Calculated properties

r²SCAN+rVV10 run on Cu2HgSnTeSe3 (Cm) finished: formation energy = -0.3 eV/atom
r²SCAN+rVV10 run on monoclinic TiNbSe4 (C2/m) finished: formation energy = -1.1 eV/atom
PET-MAD-S 1.6 (machine-learned potential) run on orthorhombic ordered In0.75Ga0.25As0.5Sb0.5 (Pmm2) finished: formation energy = -0.3 eV/atom
DFT (r2SCAN) run on tetragonal SrAm3V4O16 (P-4m2) finished: formation energy = -3.0 eV/atom